Simulation summary

Crystal & Space group & System & Functional & Result \\
\hline
orthorhombic Ni$_{2}$Hf$_{3}$Si$_{3}$ & #63 & - & DFT-r2SCAN & average QTAIM atomic volume of Hf 14.2 Å3; average QTAIM atomic volume of Ni 13.8 Å3; average QTAIM atomic volume of Si 16.8 Å3 \\
rhombohedral ordered PbZr$_{0.5}$Ti$_{0.5}$O$_{3}$ & #160 & - & DFT-r2SCAN & average QTAIM atomic volume of Pb 20.3 Å3; average QTAIM atomic volume of Zr 10.0 Å3; average QTAIM atomic volume of Ti 7.0 Å3; average QTAIM atomic volume of O 13.0 Å3 \\
triclinic CuRb$_{4}$Si$_{2}$O$_{7}$ & #2 & - & DFT-r2SCAN & mean vibrational wavenumber of the Rb sublattice 85 cm⁻¹; mean vibrational wavenumber of the Cu sublattice 209 cm⁻¹; mean vibrational wavenumber of the Si sublattice 576 cm⁻¹; mean vibrational wavenumber of the O sublattice 442 cm⁻¹ \\
tetragonal Al$_{4}$CoSc$_{5}$ & #123 & - & DFT-r2SCAN & stiffness matrix element C$_{11}$ 126 GPa; stiffness matrix element C$_{12}$ 60.2 GPa; stiffness matrix element C$_{13}$ 76.1 GPa; stiffness matrix element C$_{33}$ 89.3 GPa; stiffness matrix element C$_{44}$ 89.8 GPa; stiffness matrix element C$_{66}$ 92.6 GPa \\
tetragonal Bi$_{4}$BaO$_{6}$Br$_{2}$ & #139 & - & r2SCAN+rVV10 & calculated band gap 0.00 eV \\
monoclinic TlCs$_{2}$P$_{7}$ & #8 & - & DFT-r2SCAN & ε$_{elec}$ from r2SCAN 5.68 \\
hexagonal PtSrGe & #187 & - & DFT-r2SCAN & resistivity–mean free path product along the worst axis 22.0 ×10⁻¹⁶ Ω m² \\
orthorhombic RhZrP & #62 & - & DFT-r2SCAN & ratio of absorption cross-section to particle volume for a small sphere suspended in water at wavelengths of 400 to 700 nm 11 μm²/μm³; ratio of absorption cross-section to particle volume for a small sphere suspended in water at wavelengths of 700 to 1350 nm 2.7 μm²/μm³ \\
tetragonal CoFeLaP$_{2}$ & #119 & - & DFT-r2SCAN & E$_{form}$ -0.95 eV per atom \\
EuCdSn & P63mc & (10-10) surface, 8.5 Å film & DFT-HSE06 & E$_{vac}$ − E$_{F}$ 4.40 eV \\
monoclinic Ho$_{3}$ONSe$_{2}$ & #12 & - & DFT-r2SCAN & shortest Ho–N bond length 2.15 Å; shortest Ho–O bond length 2.25 Å; shortest Ho–Se bond length 2.81 Å \\
rhombohedral TiYN$_{2}$ & #166 & - & DFT-PBEsol & N(E) within ~0.2 eV of E$_{F}$ 0.311 states/eV per atom; average electron speed at the Fermi level 6.061 10⁵ m/s; polycrystalline shear modulus in the Voigt-Reuss-Hill approximation 158.8 GPa; polycrystalline Young's modulus (Hill) 385.7 GPa; elastic constant C$_{11}$ 407.6 GPa; elastic constant C$_{12}$ 113.1 GPa \\
monoclinic KMnF$_{4}$·H$_{2}$O(1 0 $\bar{1}$) surface & #15 & H termination above HO, from the bulk band edges & DFT-HSE06 & surface ionisation energy 7.54 eV \\
monoclinic Ir$_{5}$Mn & #8 & - & DFT-r2SCAN & Mn 3d partial density of states at the Fermi level per eV per Mn atom 0.55; Ir 5d partial density of states at the Fermi level per eV per Ir atom 0.96 \\
monoclinic ScHO & #14 & - & r2SCAN+rVV10 & total magnetic moment per atom 0.00 Bohr magnetons per atom \\
rhombohedral NiFeB$_{2}$O$_{6}$ & #148 & - & r2SCAN+U & V/N 8.8 Å3/atom \\